Simulation summary

La2O2Te in I4/mmm, holes
functional: r2SCAN+SOC
thermoelectric power at 900 K and a carrier density of 1e+18 cm⁻³: 744 μV/K
thermoelectric power at 900 K and a carrier density of 1e+19 cm⁻³: 547 μV/K
thermoelectric power at 900 K and a carrier density of 1e+20 cm⁻³: 353 μV/K
thermoelectric power at 900 K and a carrier density of 1e+21 cm⁻³: 172 μV/K

La2P4O13 (lanthanum tetraphosphate) in C222_1
functional: DFT (r2SCAN)
formation energy from the elements: -2.89 eV atom⁻¹

platinum boride (Pt2B) in P6_3/mmc, Fe substituting for Pt (Fe_Pt), 1 in every 16 substituted
functional: BLYP
DOS within ~0.4 eV of EF: 0.528 states/eV per atom
spin polarization near the Fermi level: -12.17 %
net spin magnetization integrated over the cell: 2.91 Bohr magnetons
maximum atom-resolved spin moment: 2.662 Bohr magnetons

K2NiF4-type La2CoO4
functional: hybrid DFT (HSE06)
electronic dielectric constant: 4.69
index of refraction (n): 2.17
Δn: 0.079
normal-incidence reflectance below the band gap: 0.136
electronic polarizability: 12.6 Å³ per formula unit